According to rev-vdW-DF2, SnCdSSe in Pm, No. 6 has a mean bond length between the Cd site and its 3 nearest neighbours of 2.757 Å.
At the r2SCAN+U level, Cu3Ta7O19 in P-1 shows a ΔE_f of -2.77 eV atom⁻¹.
At the r2SCAN level, olivine-type MgAl2S4 (600 K) shows a phonon thermal conductivity (κ_ph) of 2.8 W m⁻¹ K⁻¹, a lattice thermal conductivity κ_pure of isotopically pure material of 2.8 W m⁻¹ K⁻¹, a lattice thermal conductivity including grain-boundary scattering (100 nm grains) of 2.4 W m⁻¹ K⁻¹, a phonon thermal diffusivity D_ph of 1.4 mm²/s, a volumetric specific heat at constant volume of 2.07 MJ/(m³ K) and a heat-capacity-weighted anharmonic linewidth (% of frequency) of 3.2.
According to r2SCAN, MgB2C2 in Pnnm, No. 58 has a high-frequency dielectric constant of 7.71, a phonon contribution to the static permittivity of 4.30, a refraction index of 2.78, an optical birefringence of 0.638, a sub-bandgap reflectance of 0.221 and an electronic polarizability of 7.59 Å³ per formula unit.
At the r2SCAN level, the (001) facet of lanthanum manganese cobalt germanide (LaMnCoGe2) in I-4m2, No. 119 (terminated by a half layer of La, with Ge beneath) shows a mean of the two principal surface stresses (tension positive) of 0.9 N/m.
At the LDA (VWN) level, bct In shows a density of states within about 0.2 eV of the Fermi energy of 0.435 states/eV per atom and an average Fermi velocity of 15.23 10⁵ m/s.
At the r2SCAN level, LiNbO3-type ZnSnO3 in R3c, No. 161 shows an energy above the ground-state hull of 32 meV per atom, a cohesive energy of 4.39 eV atom⁻¹, a mass density of 6.86 g/cc and a formation energy with SOC of -1.739 eV atom⁻¹.
According to r2SCAN, the Ti-Cr-In compound Ti4Cr2In5 in P2/m, No. 10 has an orbital-resolved DOS at E_F for Ti 3d (eV⁻¹ per Ti atom) of 0.70, an orbital-resolved DOS at E_F for Cr 3d (eV⁻¹ per Cr atom) of 0.42, an orbital-resolved DOS at E_F for In 5s (eV⁻¹ per In atom) of 0.022 and an orbital-resolved DOS at E_F for In 5p (eV⁻¹ per In atom) of 0.19.
According to HSE06, cesium rubidium sodium bromide (CsRbNa2Br4) in P2/m, No. 10 has a calculated smallest direct gap of 5.24 eV, a calculated energy gap including spin-orbit interaction of 5.09 eV and a calculated SOC-corrected minimum direct gap of 5.09 eV.
At the r2SCAN level, the Pt-Ti-Sn compound Pt2TiSn in Cmcm, No. 63 shows a number of electrons in occupied 5p states per Sn atom of 2.7 and an E_F-referenced center of mass of the occupied Sn 5p partial DOS of -4.02 eV.
At the HSE06 level, C10H12N2O6SZn in C2/c, No. 15 shows a calculated smallest direct gap of 3.95 eV and a calculated energy gap including spin-orbit interaction of 3.94 eV.
At the r2SCAN level, CaNiZn in Pnma shows a main component V_zz of the EFG tensor at Ca of 0.76 ×10²¹ V/m², an electric field gradient asymmetry η at the calcium nucleus of 0.93, a magnitude of C_Q(Ca) of 0.747 MHz, a highest zero-field quadrupole resonance frequency of the Ca nuclei of 0.145 MHz, a main component V_zz of the EFG tensor at Ni of 1.70 ×10²¹ V/m² and an electric field gradient asymmetry η at the nickel nucleus of 0.60.
According to r2SCAN+rVV10, CdI2-type CoI2 has a maximum local moment m_max of 2.50 Bohr magnetons, a volume magnetization μ_0M of 0.00 T and an energy gain of the FM state over the most stable alternative spin configuration of -10 meV per magnetic atom.
At the HSE06 level, cesium rubidium platinum fluoride (CsRbPtF6) in P-31c, No. 163 shows a calculated energy band gap of 5.08 eV.
At the r2SCAN level, the Sc-Co-Pt compound ScCoPt2 in P4/mmm, No. 123 shows an orbital-resolved DOS at E_F for Sc 3d (eV⁻¹ per Sc atom) of 0.19, an orbital-resolved DOS at E_F for Co 3d (eV⁻¹ per Co atom) of 0.45 and an orbital-resolved DOS at E_F for Pt 5d (eV⁻¹ per Pt atom) of 0.18.
According to r2SCAN, SrAs2O4 in C2/m, No. 12 has a r2SCAN E_g w/o SOC of 4.09 eV.